| Compound | Symmetry | Theory | Total magnon bandwidth W$_{mag}$ [meV] |
|---|---|---|---|
| K$_{3}$Cu$_{2}$MnCl$_{9}$ | No. 164 | r2SCAN | 103 |
| AgMoBr$_{6}$ | No. 148 | r2SCAN | 257 |